First-principles data

1. Hf4C2Sb [Cmcm]: r²SCAN resistivity × MFP, worst axis 54.2 ×10⁻¹⁶ Ω m²
2. La3MgPd2 [P4/mmm, #123]: r²SCAN resistivity × MFP, worst axis 17.4 ×10⁻¹⁶ Ω m²
3. La2Pd4InGa3 [P-4m2, #115]: r²SCAN resistivity × MFP, worst axis 29.2 ×10⁻¹⁶ Ω m²
4. V3Cr2Pd [P4/mmm]: r²SCAN resistivity × MFP, worst axis 22.5 ×10⁻¹⁶ Ω m², degree of spin polarization of the current 8 %
5. Dy2Au2In [P4/mbm, #127]: r²SCAN resistivity × MFP, worst axis 27.8 ×10⁻¹⁶ Ω m²
6. Cu9Se8 [P1]: r²SCAN resistivity × MFP, worst axis 20.2 ×10⁻¹⁶ Ω m²
7. LaYCo2Si2 [P4mm, #99]: r²SCAN resistivity × MFP, worst axis 72.3 ×10⁻¹⁶ Ω m²
8. CaEu2IrO6 [P21/c, #14]: r²SCAN resistivity × MFP, worst axis 118 ×10⁻¹⁶ Ω m², degree of spin polarization of the current 100 %